glassy Ge8Si21Te52Se19 (at.%) by r2SCAN with HSE06's shift (remark: a learned potential made the glass; this method failed a lab check: Tauc gap, between like materials) → theoretical E_Tauc 0.853 eV
glassy (ZrO2)0.647(Bi2O3)0.156(TiO2)0.139(GeO2)0.058 by r2SCAN with HSE06's shift (remark: a learned potential made the glass) → theoretical E_Tauc 3.90 eV, n (λ = 633 nm) 2.247
glassy Hf0.71Al0.29O0.76N0.73 by r2SCAN with HSE06's shift (remark: a learned potential made the glass) → theoretical E_Tauc 3.336 eV, n (λ = 633 nm) 2.336
glassy As16S84 (at.%) by r2SCAN with HSE06's shift (remark: a learned potential made the glass; this method failed a lab check: Tauc gap, between like materials) → theoretical E_Tauc 2.366 eV
glassy (Al2O3)0.482(Y2O3)0.272(SiO2)0.246 by r2SCAN with HSE06's shift (remark: a learned potential made the glass) → theoretical E_Tauc 5.994 eV, n (λ = 633 nm) 1.751
amorphous Al49Y24Hf18Zr9 oxide by r2SCAN with HSE06's shift (remark: a learned potential made the glass) → theoretical E_Tauc 5.679 eV, n (λ = 633 nm) 1.882
glassy (SiO2)0.611(B2O3)0.243(Al2O3)0.146 by r2SCAN with HSE06's shift (remark: a learned potential made the glass) → theoretical E_Tauc 7.239 eV, n (λ = 633 nm) 1.479
glassy (Al2O3)0.5(Y2O3)0.28(Sc2O3)0.13(La2O3)0.09 by r2SCAN with HSE06's shift (remark: a learned potential made the glass) → theoretical E_Tauc 5.923 eV, n (λ = 633 nm) 1.860
amorphous Nb45W28La17Ti10 oxide by r2SCAN with HSE06's shift (remark: a learned potential made the glass) → theoretical E_Tauc 4.271 eV
glassy (B2O3)0.394(SiO2)0.333(Al2O3)0.121(ZnO)0.152 by r2SCAN with HSE06's shift (remark: a learned potential made the glass) → theoretical E_Tauc 6.044 eV, n (λ = 633 nm) 1.527
glassy Si0.58Al0.42O0.733N0.704 by r2SCAN with HSE06's shift (remark: a learned potential made the glass) → theoretical E_Tauc 4.858 eV, n (λ = 633 nm) 1.811
glassy (HfO2)0.568(ZrO2)0.284(Y2O3)0.053(SiO2)0.095 by r2SCAN with HSE06's shift (remark: a learned potential made the glass) → theoretical E_Tauc 5.30 eV, n (λ = 633 nm) 2.066
glassy (SiO2)0.61(GeO2)0.26(BaO)0.13 by r2SCAN with HSE06's shift (remark: a learned potential made the glass) → theoretical E_Tauc 5.620 eV, n (λ = 633 nm) 1.591